Computed values

barium strontium antimonide Ba2Sr3Sb4 (#14), (0 1 0)-oriented surface, top layer Ba, then Sr, from the bulk band edges | hybrid DFT (HSE06) | E_vac − E_CBM 1.96 eV
francium tin iodide Fr2SnI4, (100)-oriented film, thickness ≈ 9 Å, indices referred to the ordered cell | DFT-PBEsol | E_vac − E_CBM 3.44 eV
BaVO2(SeO3)F (Pbca), (010) surface, ending in F over Ba, from the bulk band edges | hybrid DFT (HSE06) | E_vac − E_CBM 2.43 eV
barium hexafluorostannate(01-12) (#148), top layer F, then F, from the bulk band edges | DFT (r2SCAN) | E_vac − E_CBM 3.60 eV